First-principles data

Compound, Theory, Mobility of electrons in the photodiode [cm²/(V s)], Mobility of holes in the photodiode [cm²/(V s)]
mercury indium sulfide thiospinel, AMSET (on r2SCAN's bands), 416.0, 8.8